First-principles data

HSE06 predicts that CsCuThTe₃ (Cmcm) has a theoretical band gap of 1.71 eV.

HSE06 gives RbNdSeS (R3m) (remark: 4f levels left out) a theoretical band gap of 2.80 eV.

HSE06 predicts that RbSrScF₆ (Imma) has a theoretical band gap of 8.33 eV.

HSE06 gives TiTaNbCo (F4̄3m) a theoretical band gap of 0.00 eV.

vdW-DF-C09 gives CuNiGe₃O₈ (Cm) (-0.75% biaxial strain in the (100) plane) a theoretical band gap of 0.00 eV.

HSEsol gives Cd8Al8Sb8Te7Se (P1) a theoretical band gap of 1.79 eV.

When La2Se3 (I-43d) is measured, the band gap is 2.3 eV. HSE06 predicts that La₂Se₃ (P3̄m1) has a theoretical band gap of 2.52 eV.

r2SCAN predicts that SrLa₂Mg₃ (P4/mmm) has a theoretical band gap of 0.00 eV.

B3PW91 gives Ag₂ZnSiO₄ (I4̄2m) a theoretical band gap of 2.39 eV.

HSE06 gives CsRbK2H4 (I4/mmm) a theoretical band gap of 3.31 eV.

PBEsol gives Sc₄Au₃In (R3̄m) (-2% biaxial strain in the (10-10) plane) a theoretical band gap of 0.00 eV.

r2SCAN predicts that CrAl₄ (I4/m) (spins alternating (001) planes) has a theoretical band gap of 0.00 eV.